First-principles data

Within r²SCAN+rVV10, Ba₅Ge₂N₆ (space group C2/c, #15) is found to have a total magnetic moment per formula unit of 0.00 μ_B.
BaSrAuSb (space group F-43m) was studied in GGA-PBE, where its total magnetic moment equals 0.00 μB per formula unit.
Within r²SCAN+rVV10, BaTe3 (space group P-421m) is found to have a magnetic moment of 0.00 μB per formula unit.
Within PBE+U, Sr₂Fe₂O₅ (space group Cc, #9) is found to have a total spin moment of 0.00 μB per formula unit.
Within r²SCAN+U, MnCr(PO₄)₂ (space group P2₁/m, #11) is found to have a net magnetic moment of 0.00 μB/formula unit.
Within r²SCAN, TmNiSi₂ (space group Cmcm, #63) (remark: 4f moments left out) is found to have a magnetic moment of 0.00 μB per formula unit.
Hg₃Se₂S (space group Cc, #9) was studied in r²SCAN+rVV10, where its total magnetic moment equals 0.00 μB/formula unit.
Li₂Ca₂O₃ (space group R3̄m, #166) was studied in r²SCAN, where its magnetic moment equals 0.00 μB per formula unit.
MoRuIrB₆ (space group Ama2, #40) was studied in r²SCAN, where its total spin moment per formula unit equals 0.00 μB.
Within r²SCAN0, Heusler Fe₂MnSi (remark: in its own antiferromagnetic order) is found to have a magnetic moment of 0.00 μB per formula unit.
Y₃Si₂O₆Cl₅ (space group C2/m, #12) was studied in r²SCAN, where its magnetic moment equals 0.00 μB per formula unit.
Within r²SCAN, Zr8N5 (space group P-4m2) is found to have a total magnetic moment per formula unit of 0.00 μB.
MgZn₂As₂ (space group P3̄m1, #164) was studied in r²SCAN, where its net magnetic moment equals 0.00 μB/formula unit.
Fe₂Pd₅Pt₂ (space group C2/m, #12) was studied in r²SCAN, where its net magnetic moment equals 9.07 μB per formula unit.
Within HSE, Sb₂ScFeO₆ (space group R3m, #160) (remark: not the ground state) is found to have a total spin moment of 5.0 μB/formula unit.
Ti₁₉Si₈ (space group Cmmm, #65) was studied in r²SCAN, where its total spin moment equals 0.14 μB/formula unit.
Within revTPSS, elpasolite Cs₂NaFeCl₆ (remark: other calculations of this phase find no net moment) is found to have a net moment per formula unit of 5.0 μB.
antifluorite Rb2O (space group Fm-3m) was studied in GGA-PBE, where its magnetic moment equals 0.00 μB per formula unit.
Within r²SCAN, Fe₇CdN₂ (space group P4/mmm, #123) (remark: the magnetic order is undecided) is found to have a net moment of 18.28 μB/formula unit.
Within WC, Mn₄NiAl₅ (space group P4/mmm, #123) (remark: other calculations of this phase find no net moment) is found to have a total spin moment of 9.34 μB/formula unit.
Within GGA-PBEsol, MgZr₅N₆ (space group C2/m, #12) is found to have a total magnetization of 0.00 μB per formula unit.
Zr₃NiRuRhIn₃ (space group P6̄, #174) was studied in r²SCAN, where its total spin moment equals 0.00 μB per formula unit.
Ti₃WRu₃Co (space group P4mm, #99) was studied in DFT-LDA, where its total magnetic moment per formula unit equals 0.37 μB.
Within r²SCAN, Ti₁₂CrAl₃ (space group P6̄m2, #187) is found to have a total magnetic moment of 0.00 μB/formula unit.